DFT results

| formula | space group | case | theory | result | observed |
|---|---|---|---|---|---|
| B6O | R-3m | - | r2SCAN+rVV10 | ρ 2.63 g/cm3; energy relative to competing phases -42 meV atom⁻¹; cohesive energy per atom 6.57 eV per atom | density = 2.65 g/cm³ (B4C type, powder, calculated from cell for B12O2, X-ray density) |
| hexagonal MoCl3 (molybdenum trichloride) | No. 193 | - | r2SCAN+rVV10 | ρ 3.26 g/cm3; cohesive energy per atom 3.65 eV per atom | MoCl3 (monoclinic): density = 3.74 g/cm³ (298 K) |
| monoclinic Pd3S5Se | No. 4 | - | r2SCAN+rVV10 | ρ 5.26 g/cm3; energy relative to competing phases 9 meV atom⁻¹; cohesive energy per atom 3.82 eV per atom | - |
| orthorhombic FeKO6Te | No. 74 | - | r2SCAN+rVV10 | ρ 4.52 g/cm3; energy relative to competing phases 27 meV atom⁻¹; cohesive energy per atom 4.18 eV per atom | - |
| Mo2CCl2 | P-3m1 | - | vdW-DF-cx | ρ 5.61 g/cm3; energy relative to competing phases 183 meV atom⁻¹ | - |
| monoclinic copper vanadium fluoride CuVF8 | No. 4 | - | r2SCAN+U | ρ 3.41 g/cm3; energy relative to competing phases 13 meV atom⁻¹ | - |
| cubic barium iron platinum oxide Ba4Fe3PtO12 | No. 204 | - | DFT (PBE) | ρ 7.16 g/cm3; cohesive energy per atom 5.05 eV per atom; DOS(E_F) 0.12 per eV per atom | - |
| CoPtO2 | R-3m | - | r2SCAN+U | ρ 11.57 g/cm3; energy relative to competing phases -46 meV atom⁻¹; DOS(E_F) 0.09 per eV per atom | - |
| cubic SrSiO3 (strontium metasilicate) | No. 221 | - | r2SCAN meta-GGA | ρ 5.55 g/cm3; energy relative to competing phases 278 meV atom⁻¹; cohesive energy per atom 5.99 eV per atom | SrSiO3 (monoclinic, C2/c): density = 3.65 g/cm³ |
| KTaO3 | Pm-3m | -1.2% biaxial strain in the (001) plane | r2SCAN meta-GGA | ρ 7.114 g/cm3; average distance from each atom to its closest neighbor 2.144 Å; smallest first-neighbour distance of tantalum 1.974 Å; d_max from Ta to its first coordination shell 2.007 Å; strain component in the direction normal to (001) 0.448 % | unstrained KTaO3 (cubic perovskite, Pm-3m): density = 7.022 g/cm³ (calculated from crystal structure) |
| hexagonal rubidium vanadium iodide RbVI3 | No. 194 | - | r2SCAN+rVV10 | ρ 4.65 g/cm3; energy relative to competing phases 1 meV atom⁻¹; cohesive energy per atom 3.22 eV per atom | - |
| orthorhombic sodium cadmium hydride Na2CdH4 | No. 40 | - | r2SCAN meta-GGA | ρ 2.70 g/cm3; cohesive energy per atom 1.92 eV per atom | - |
| SrCdSbAs | Pnma | - | r2SCAN meta-GGA | ρ 5.97 g/cm3; energy relative to competing phases 43 meV atom⁻¹; cohesive energy per atom 2.82 eV per atom; DOS(E_F) 0.045 per eV per atom | - |
| monoclinic F2MnNa2O4S | No. 15 | - | r2SCAN meta-GGA | ρ 3.17 g/cm3; energy relative to competing phases 23 meV atom⁻¹; cohesive energy per atom 4.37 eV per atom | - |
| tetragonal AcB2Cl | No. 139 | - | r2SCAN+rVV10 | ρ 6.51 g/cm3; energy relative to competing phases 107 meV atom⁻¹; cohesive energy per atom 5.69 eV per atom; DOS(E_F) 0.14 per eV per atom | - |
| LiCoSn | F-43m | - | DFT (PBE) | ρ 5.86 g/cm3; energy relative to competing phases 311 meV atom⁻¹; cohesive energy per atom 3.18 eV per atom; DOS(E_F) 0.68 per eV per atom | - |
| tetragonal intermetallic Cs3AuSn2 | No. 121 | - | r2SCAN meta-GGA | ρ 3.89 g/cm3; energy relative to competing phases 65 meV atom⁻¹; cohesive energy per atom 2.34 eV per atom | - |
| monoclinic yttrium iron oxide YFe2O4 | No. 10 | - | r2SCAN+U | ρ 4.97 g/cm3 | - |
| tetragonal B2HgSe4 | No. 82 | - | r2SCAN meta-GGA | ρ 6.25 g/cm3; energy relative to competing phases 63 meV atom⁻¹; cohesive energy per atom 3.44 eV per atom | - |
| tetragonal ThNBr (thorium nitride bromide) | No. 129 | - | r2SCAN+D4 | ρ 8.41 g/cm3; energy relative to competing phases -335 meV atom⁻¹ | - |
| cubic intermetallic CrMnPt6 | No. 225 | - | DFT (PBE) | ρ 17.60 g/cm3; energy relative to competing phases 0 meV atom⁻¹; cohesive energy per atom 5.45 eV per atom; DOS(E_F) 1.10 per eV per atom | - |
| cubic Bi2O12Si3Sm2 | No. 199 | - | r2SCAN meta-GGA | ρ 6.20 g/cm3; energy relative to competing phases 27 meV atom⁻¹ | - |
| cubic intermetallic SrPb3Bi4 | No. 221 | - | r2SCAN meta-GGA | ρ 9.03 g/cm3; cohesive energy per atom 2.50 eV per atom; DOS(E_F) 0.928 per eV per atom | - |
| tetragonal sodium palladium hydride NaPd2H4 | No. 88 | - | r2SCAN meta-GGA | ρ 5.54 g/cm3; cohesive energy per atom 2.87 eV per atom; DOS(E_F) 0.12 per eV per atom | - |